Compound & Space group & Method & Magnon bandwidth [meV] \\
\hline
rhombohedral In$_{2}$Nb$_{2}$Ti & R$\bar{3}$m & r2SCAN & 182 \\